| compound | space group | system | method | distance from Hf to its farthest first-shell neighbor [Å] | (V − V_0)/V_0 [%] |
|---|---|---|---|---|---|
| ordered Hf₀.₅Zr₀.₅VSe₄ | P2/m | under 2 GPa pressure | rev-vdW-DF2 | 2.638 | -4.773 |